Calculated properties

* Li3Ga2 (R-3m, No. 166): PBEsol ρ_0λ along c 18.12 10⁻¹⁶ Ω m²
* hcp Y: PBEsol ρ_0λ along c 6.139 10⁻¹⁶ Ω m²
* Cu2Al3 (P-3m1, No. 164), biaxially strained by +2% in the (0001) plane, cell otherwise fixed: PBEsol ρ_0λ along c 14.17 10⁻¹⁶ Ω m², ΔE vs. the undeformed cell 9.789 meV per atom, half-trace of the in-plane stress tensor (compression negative) 5.025 GPa
* Nb2TaCN2 (P3m1, No. 156): r2SCAN ρ_0λ along c 58.75 10⁻¹⁶ Ω m²